Calculated properties

compound & symmetry & functional & result \\
\hline
W3RuS4 & P-1 & DFT-PBEsol & conventional cell volume (16 atoms) 250.5 Å³ \\
NH6B & Pmn21 & DFT-PBE & conventional cell volume 146.2 Å³; number of atoms in the cell 16; volume per atom 9.140 Å³ \\
Al4B4N4SbAs3 & P-6m2 & PET-MAD-S 1.6+D3(BJ) (machine-learned potential) & conventional cell volume 262.9 Å³; number of atoms in the cell 16 \\
Al2B4N5P & P3m1 & rev-vdW-DF2 & conventional cell volume (12 atoms) 143.8 Å³; volume per atom 11.99 Å³ \\
MgZn2O3 & I-4m2 & MS1 & conventional cell volume 144.5 Å³; number of atoms in the cell 12 \\
TaW3Mo4Ru4Pt4 & Immm & DFT-HSE06 & conventional cell volume 473.4 Å³; number of formula units Z 2 \\
In3BNP3 & Cm & DFT-r2SCAN & conventional cell volume (16 atoms) 312.3 Å³; volume per atom 19.52 Å³ \\
SrMnPt & Pmc21 & DFT-PBE & conventional cell volume (12 atoms) 275.5 Å³; volume per atom 22.96 Å³ \\